DFT results

According to r²SCAN, Au2PdLa2 (space group C2/m) has an energy above hull (E_hull) of 0.0 meV per atom, a cohesive energy E_c of 4.66 eV per atom, a density of states at the Fermi energy of 0.56 per eV per atom, a bare Sommerfeld coefficient of 6.55 mJ/(mol K²), a theoretical density of 10.27 g/cm³ and an E_form (SOC) of -0.914 eV per atom.

According to r²SCAN, NiLa3Sr (space group Pm-3m) has an energy above hull (E_hull) of 139 meV per atom, a cohesive energy E_c of 3.64 eV per atom, a density of states at the Fermi energy of 1.50 per eV per atom, a bare Sommerfeld coefficient of 17.65 mJ/(mol K²) and a theoretical density of 5.00 g/cm³.

According to GGA-PBEsol, AlHg2CuS4 (space group I-4) has a lowest zone-centre optic mode frequency (negative when imaginary) of 36.66 cm-1, an orientation-averaged linear thermal expansion coefficient α_L(300 K) of 5.311 ppm/°C, a Grüneisen constant γ at room temperature of 0.664, a heat capacity at room temperature under constant pressure of 181.36 J/(mol K) and a S_298.15 of 278.16 J/(mol K).

According to r²SCAN, Ga3MnCa2 (space group Cmcm) has an energy above hull (E_hull) of 37 meV per atom, a cohesive energy E_c of 3.10 eV per atom, a density of states at the Fermi energy of 0.30 per eV per atom, a bare Sommerfeld coefficient of 4.26 mJ/(mol K²) and a theoretical density of 4.73 g/cm³.

According to r²SCAN, Cu4Ge (space group I4/m) has an energy above hull (E_hull) of 20 meV per atom, a cohesive energy E_c of 3.87 eV per atom, a density of states at the Fermi energy of 0.25 per eV per atom, a bare Sommerfeld coefficient of 2.95 mJ/(mol K²) and a theoretical density of 8.92 g/cm³.

According to PBEsol+DMFT, Ti4O5 (space group I4/m) (-1% isotropic strain within the (100) plane) has a Sommerfeld coefficient γ of 12.735 mJ/(mol K²).

At the r²SCAN level, Li4AuTl3 (space group P4/mmm) shows an energy above hull (E_hull) of 0.0 meV per atom, a cohesive energy E_c of 2.32 eV per atom, a density of states at the Fermi energy of 0.31 per eV per atom, a bare Sommerfeld coefficient of 5.84 mJ/(mol K²), a theoretical density of 9.16 g/cm³ and an E_form (SOC) of -0.347 eV per atom.

At the PBEsol+DMFT level, Al3CoSc3Ge2 (space group P-62m) shows a Sommerfeld coefficient γ of 7.506 mJ/(mol K²).

At the r²SCAN level, Sc2GeTe (space group R-3m) shows an energy above hull (E_hull) of 20 meV per atom, a cohesive energy E_c of 4.73 eV per atom, a density of states at the Fermi energy of 0.13 per eV per atom, a bare Sommerfeld coefficient of 1.24 mJ/(mol K²), a theoretical density of 5.15 g/cm³ and an E_form (SOC) of -1.180 eV per atom.

At the PBEsol+DMFT level, Ti2TaS4Se2 (space group P3m1) shows a Sommerfeld coefficient γ of 7.218 mJ/(mol K²).

According to r²SCAN, Zn11FeHf (space group C2/m) has an energy above hull (E_hull) of 35 meV per atom, a cohesive energy E_c of 2.17 eV per atom, a density of states at the Fermi energy of 0.29 per eV per atom, a bare Sommerfeld coefficient of 8.8 mJ/(mol K²), a theoretical density of 8.49 g/cm³ and an E_form (SOC) of -0.077 eV per atom.

According to PBEsol+DMFT, AlPd3 (space group Pm-3m) has a Sommerfeld coefficient γ of 5.980 mJ/(mol K²).

At the r²SCAN level, Ti4AuZnN2 (space group P-6m2) shows an energy above hull (E_hull) of 42 meV per atom, a cohesive energy E_c of 5.33 eV per atom, a density of states at the Fermi energy of 0.38 per eV per atom, a bare Sommerfeld coefficient of 7.12 mJ/(mol K²), a theoretical density of 7.59 g/cm³ and an E_form (SOC) of -1.188 eV per atom.

At the r²SCAN level, CuRhNiTa (space group I-4m2) shows an energy above hull (E_hull) of 4 meV per atom, a cohesive energy E_c of 5.85 eV per atom, a density of states at the Fermi energy of 0.44 per eV per atom, a bare Sommerfeld coefficient of 4.16 mJ/(mol K²), a theoretical density of 12.72 g/cm³ and an E_form (SOC) of -0.365 eV per atom.

According to PBEsol+DMFT, a (0001)-oriented film of Co (~10 Å thick, outermost Co replaced by Fe) has a Sommerfeld coefficient γ of 19.24 mJ/(mol K²).

According to r²SCAN, Au4In (space group Imma) has an energy above hull (E_hull) of 18 meV per atom, a cohesive energy E_c of 3.31 eV per atom, a density of states at the Fermi energy of 0.26 per eV per atom, a bare Sommerfeld coefficient of 3.05 mJ/(mol K²), a theoretical density of 16.14 g/cm³ and an E_form (SOC) of -0.095 eV per atom.